First-principles data

Crystal	Space group	Theory	Result	experimental value
ZnAg2SrF6	P2_1/c, monoclinic	r2SCAN shifted to the HSE06 gap	RI (long-wavelength limit) 1.59; ion-clamped dielectric constant 2.53; RI at 589 nm 1.61; long-wavelength Δn 0.007; birefringence (λ = 589 nm) 0.008; V-number 57	-
NbI5	P-1	r2SCAN+rVV10 shifted to the HSE06 gap	RI (long-wavelength limit) 3.03; ion-clamped dielectric constant 9.15; RI at 589 nm 2.76; long-wavelength Δn 0.405; birefringence (λ = 589 nm) 0.348; photon energy hν at the 1 per micron onset of direct absorption 1.42 eV	-
Ge2PoO6	P-31m	r2SCAN shifted to the HSE06 gap	RI (long-wavelength limit) 2.21; ion-clamped dielectric constant 4.90; RI at 589 nm 2.29; long-wavelength Δn 0.023; birefringence (λ = 589 nm) 0.026; V-number 22	-
VP2O7	Fdd2, orthorhombic	r2SCAN+U shifted to the HSE06 gap	RI (long-wavelength limit) 1.67; ion-clamped dielectric constant 2.77; RI at 589 nm 1.68; long-wavelength Δn 0.151; birefringence (λ = 589 nm) 0.162; V-number 52	-
PdCa8N4	F-43m, cubic	r2SCAN shifted to the HSE06 gap	RI (long-wavelength limit) 3.84; ion-clamped dielectric constant 14.7; RI at 589 nm 3.61; photon energy hν at the 1 per micron onset of direct absorption 0.38 eV; computed absorption onset relative to the band gap 0.13 eV; photon energy hν at the 10 per micron onset of direct absorption 0.92 eV	-
PdRb2Br2Cl2	Pmm2, orthorhombic	r2SCAN+rVV10 shifted to the HSE06 gap	RI (long-wavelength limit) 1.75; ion-clamped dielectric constant 3.07; RI at 589 nm 1.80; long-wavelength Δn 0.215; birefringence (λ = 589 nm) 0.259; V-number 20	-
Y3CuSe6	P21/m	r2SCAN shifted to the HSE06 gap	RI (long-wavelength limit) 3.33; ion-clamped dielectric constant 11.1; long-wavelength Δn 1.498; birefringence (λ = 589 nm) 0.207; photon energy hν at the 1 per micron onset of direct absorption 1.56 eV	-
VPbRbS4	P2_1/m, monoclinic	r2SCAN+rVV10 shifted to the HSE06 gap	RI (long-wavelength limit) 2.51; ion-clamped dielectric constant 6.32; RI at 589 nm 2.81; long-wavelength Δn 0.248; birefringence (λ = 589 nm) 0.407; photon energy hν at the 1 per micron onset of direct absorption 2.59 eV	-
MgSrBaAsP	Cmc2_1, orthorhombic	r2SCAN+rVV10 shifted to the HSE06 gap	RI (long-wavelength limit) 2.79; ion-clamped dielectric constant 7.79; RI at 589 nm 3.44; long-wavelength Δn 0.063; birefringence (λ = 589 nm) 0.231; photon energy hν at the 1 per micron onset of direct absorption 1.77 eV	-
CrRbP2Se6S	C2, monoclinic	r2SCAN+rVV10 shifted to the HSE06 gap	RI (long-wavelength limit) 2.50; ion-clamped dielectric constant 6.24; RI at 589 nm 2.76; long-wavelength Δn 0.175; birefringence (λ = 589 nm) 0.281; photon energy hν at the 1 per micron onset of direct absorption 2.50 eV	-
PbVO5P	P-1, triclinic	r2SCAN+U shifted to the HSE06 gap	RI (long-wavelength limit) 1.97; ion-clamped dielectric constant 3.86; RI at 589 nm 2.01; long-wavelength Δn 0.072; birefringence (λ = 589 nm) 0.085; V-number 27	-
Pa3TeBr7	P3m1, trigonal	r2SCAN+rVV10 shifted to the HSE06 gap	RI (long-wavelength limit) 3.11; ion-clamped dielectric constant 9.68; RI at 589 nm 1.74; long-wavelength Δn 1.110; birefringence (λ = 589 nm) 0.443; photon energy hν at the 1 per micron onset of direct absorption 0.67 eV	-
Pu2AgK3O9	P-3m1, trigonal	r2SCAN shifted to the HSE06 gap	RI (long-wavelength limit) 2.53; ion-clamped dielectric constant 6.41; RI at 589 nm 3.11; long-wavelength Δn 0.050; birefringence (λ = 589 nm) 0.299; photon energy hν at the 1 per micron onset of direct absorption 2.12 eV	-
C5H8AgBrN2	C2/c	r2SCAN+rVV10 shifted to the HSE06 gap	RI (long-wavelength limit) 1.75; ion-clamped dielectric constant 3.05; RI at 589 nm 1.78; long-wavelength Δn 0.080; birefringence (λ = 589 nm) 0.081; V-number 31	-
U3PbTl4O12	Im-3m, cubic	r2SCAN shifted to the HSE06 gap + SOC	RI (long-wavelength limit) 2.31; ion-clamped dielectric constant 5.33; RI at 589 nm 2.41; V-number 18; photon energy hν at the 1 per micron onset of direct absorption 3.21 eV; computed absorption onset relative to the band gap 0.27 eV	-
ScCu3Ba2O6	P4/mmm, tetragonal	r2SCAN shifted to the HSE06 gap	RI (long-wavelength limit) 2.21; ion-clamped dielectric constant 4.87; RI at 589 nm 2.33; long-wavelength Δn 0.342; birefringence (λ = 589 nm) 0.449; photon energy hν at the 1 per micron onset of direct absorption 3.45 eV	-
K2YNb5O15	P4/mbm	r2SCAN shifted to the HSE06 gap	RI (long-wavelength limit) 2.21; ion-clamped dielectric constant 4.87; RI at 589 nm 2.29; long-wavelength Δn 0.015; birefringence (λ = 589 nm) 0.023; V-number 19	-
V2CuTe2O10	P-1, triclinic	r2SCAN shifted to the HSE06 gap	RI (long-wavelength limit) 2.33; ion-clamped dielectric constant 5.45; RI at 589 nm 2.45; long-wavelength Δn 0.227; birefringence (λ = 589 nm) 0.279; V-number 15	-
WLa6O12	R-3, rhombohedral	r2SCAN shifted to the HSE06 gap	RI (long-wavelength limit) 2.05; ion-clamped dielectric constant 4.19; RI at 589 nm 2.10; long-wavelength Δn 0.042; birefringence (λ = 589 nm) 0.045; V-number 30	-
C7H5BrO2	C2/c	r2SCAN+rVV10 shifted to the HSE06 gap	RI (long-wavelength limit) 1.84; ion-clamped dielectric constant 3.37; RI at 589 nm 1.89; long-wavelength Δn 0.360; birefringence (λ = 589 nm) 0.403; V-number 20	-
C18H20CuN6O10	P-1, triclinic	r2SCAN+rVV10 shifted to the HSE06 gap	RI (long-wavelength limit) 1.68; ion-clamped dielectric constant 2.83; RI at 589 nm 1.71; long-wavelength Δn 0.289; birefringence (λ = 589 nm) 0.320; V-number 29	-
RbCrCl3	P-1	r2SCAN+U+rVV10 shifted to the HSE06 gap	RI (long-wavelength limit) 1.71; ion-clamped dielectric constant 2.94; RI at 589 nm 1.74; long-wavelength Δn 0.044; birefringence (λ = 589 nm) 0.048; V-number 41	-
C13H19NO3	P-1	r2SCAN+rVV10 shifted to the HSE06 gap	RI (long-wavelength limit) 1.74; ion-clamped dielectric constant 3.02; RI at 589 nm 1.78; long-wavelength Δn 0.313; birefringence (λ = 589 nm) 0.369; V-number 22	-
PrH2I	R-3m, rhombohedral	r2SCAN+rVV10 shifted to the HSE06 gap	RI (long-wavelength limit) 2.38; ion-clamped dielectric constant 5.67; RI at 589 nm 2.57; long-wavelength Δn 0.083; birefringence (λ = 589 nm) 0.169; photon energy hν at the 1 per micron onset of direct absorption 2.69 eV	-
PuBaLiO3	P2_1/m, monoclinic	r2SCAN shifted to the HSE06 gap	RI (long-wavelength limit) 2.14; ion-clamped dielectric constant 4.60; RI at 589 nm 2.23; long-wavelength Δn 0.253; birefringence (λ = 589 nm) 0.245; photon energy hν at the 1 per micron onset of direct absorption 1.65 eV	-
ReCs2Br5F	I4mm, tetragonal	r2SCAN+rVV10 shifted to the HSE06 gap	RI (long-wavelength limit) 1.87; ion-clamped dielectric constant 3.50; RI at 589 nm 1.93; long-wavelength Δn 0.102; birefringence (λ = 589 nm) 0.128; V-number 17	-
RuTe8Cl2	C2/c, monoclinic	r2SCAN+rVV10 shifted to the HSE06 gap	RI (long-wavelength limit) 3.62; ion-clamped dielectric constant 13.1; RI at 589 nm 4.41; long-wavelength Δn 0.367; birefringence (λ = 589 nm) 1.168; photon energy hν at the 1 per micron onset of direct absorption 1.20 eV	-
Co3Mg2O8	P6_3mc, hexagonal	r2SCAN+U shifted to the HSE06 gap	RI (long-wavelength limit) 2.58; ion-clamped dielectric constant 6.64; RI at 589 nm 2.98; long-wavelength Δn 0.388; birefringence (λ = 589 nm) 0.601; photon energy hν at the 1 per micron onset of direct absorption 2.30 eV	-
MoAlAcO6	P312, trigonal	r2SCAN shifted to the HSE06 gap	RI (long-wavelength limit) 2.11; ion-clamped dielectric constant 4.46; RI at 589 nm 2.19; long-wavelength Δn 0.007; birefringence (λ = 589 nm) 0.002; V-number 19	-
ZnAs2O4	P2_1/c, monoclinic	r2SCAN+rVV10 shifted to the HSE06 gap	RI (long-wavelength limit) 1.95; ion-clamped dielectric constant 3.78; RI at 589 nm 1.99; long-wavelength Δn 0.072; birefringence (λ = 589 nm) 0.079; V-number 30	refractive index = 1.88 (leiteite, single crystal, at 589 nm, middle principal value)
C3H8ON2	Fdd2, orthorhombic	r2SCAN+rVV10 shifted to the HSE06 gap	RI (long-wavelength limit) 1.55; ion-clamped dielectric constant 2.41; RI at 589 nm 1.57; long-wavelength Δn 0.089; birefringence (λ = 589 nm) 0.092; V-number 54	-
Pb3BaS4	Cmmm, orthorhombic	r2SCAN+rVV10 shifted to the HSE06 gap	RI (long-wavelength limit) 3.13; ion-clamped dielectric constant 9.80; RI at 589 nm 3.75; long-wavelength Δn 0.020; birefringence (λ = 589 nm) 0.084; photon energy hν at the 1 per micron onset of direct absorption 1.59 eV	-